DFT results

Calculations on monoclinic NbRu4Sc2Si4Ta in Pm with PET-OMat-S (machine-learned potential) yield a volume of the conventional unit cell of 185.6 Å³ and a number of atoms in the cell of 12.

Calculations on Zn3Hg4STe6 in R3m with r2SCAN meta-GGA yield a volume of the conventional unit cell (hexagonal axes, 42 atoms) of 1308 Å³ and a volume per atom of 31.14 Å³.

Calculations on orthorhombic K2PdS2 in Cmc2_1 with PET-OMAD-S (machine-learned potential) yield a volume of the conventional unit cell of 486.2 Å³, a number of atoms in the cell of 20 and a volume per atom of 24.31 Å³.

With r2SCAN+rVV10, we obtain for monoclinic BrCl2CsGe in Cm a volume of the conventional unit cell (Z = 2) of 321.0 Å³.

Calculations on distorted 1T-NbTe2 with SevenNet-l3i5 (machine-learned potential) yield a volume of the conventional unit cell (18 atoms) of 514.7 Å³.

Calculations on CdTiO3 in Pnma with HSE06 hybrid DFT yield a volume of the conventional unit cell (20 atoms) of 218.0 Å³ and a volume per atom of 10.90 Å³.

With PET-MAD-S 1.6 (machine-learned potential), we obtain for monoclinic Ge3SiSn2 in Cm a volume of the conventional unit cell (Z = 2) of 314.6 Å³ and a volume per atom of 26.22 Å³.

Calculations on hexagonal diamond Si in P6_3/mmc with GGA-PBEsol yield a volume of the conventional unit cell (4 atoms) of 80.02 Å³ and a volume per atom of 20.01 Å³.

Calculations on trigonal Bi2NiO14Se2Te in P-31c with r2SCAN+rVV10 yield a volume of the conventional unit cell of 562.0 Å³ and a number of formula units Z of 2.

Calculations on monoclinic MgO6Pm2Ti in P2_1/c with r2SCAN meta-GGA yield a volume of the conventional unit cell (20 atoms) of 236.0 Å³.

With r2SCAN meta-GGA, we obtain for trigonal Ag2LaMgZn2 in P-3m1 a volume of the conventional unit cell (6 atoms) of 125.5 Å³.

Calculations on bcc Rb with r2SCAN meta-GGA yield a volume of the conventional unit cell of 190.0 Å³, a number of atoms in the cell of 2 and a volume per atom of 94.99 Å³.